- βI-CoLi2SiO4: r2SCAN+U highest phonon frequency 1006 cm-1, highest longitudinal phonon frequency at gamma 1005 cm-1, mean phonon frequency 450 cm-1, Debye temperature of the mean phonon frequency 864 K, widest phonon gap 198 cm-1, zero point energy 83.8 meV/atom
- LiO8 (R-3m, rhombohedral): r2SCAN+rVV10 (remark: may be too low, without LO-TO splitting) highest phonon frequency 1575 cm-1
- BaS3 (Aea2, orthorhombic): r2SCAN+rVV10 highest phonon frequency 478 cm-1, highest longitudinal phonon frequency at gamma 478 cm-1, mean phonon frequency 186 cm-1, Debye temperature of the mean phonon frequency 356 K, widest phonon gap 205 cm-1, zero point energy 34.5 meV/atom
- BaScP2O8 (P-3m1, trigonal): r2SCAN (remark: has imaginary modes; may be too low, without LO-TO splitting) highest phonon frequency 1091 cm-1
- KPrS2O8 (P-1, triclinic): r2SCAN highest phonon frequency 1257 cm-1, highest longitudinal phonon frequency at gamma 1257 cm-1, mean phonon frequency 476 cm-1, Debye temperature of the mean phonon frequency 913 K, widest phonon gap 328 cm-1, zero point energy 88.5 meV/atom
- MgFeP2O7 (P-1): r2SCAN+U highest phonon frequency 1252 cm-1, highest longitudinal phonon frequency at gamma 1251 cm-1, mean phonon frequency 500 cm-1, Debye temperature of the mean phonon frequency 959 K, widest phonon gap 190 cm-1, zero point energy 92.9 meV/atom
- NiZr2P2 (P63/mmc, hexagonal): r2SCAN highest phonon frequency 443 cm-1, mean phonon frequency 243 cm-1, Debye temperature of the mean phonon frequency 465 K, widest phonon gap 61 cm-1, zero point energy 45.1 meV/atom, isochoric specific heat at 298 K 0.362 J/(g K)
- HfP2S6 (R3, rhombohedral): r2SCAN+rVV10 highest phonon frequency 610 cm-1, highest longitudinal phonon frequency at gamma 606 cm-1, mean phonon frequency 273 cm-1, Debye temperature of the mean phonon frequency 523 K, widest phonon gap 107 cm-1, zero point energy 50.7 meV/atom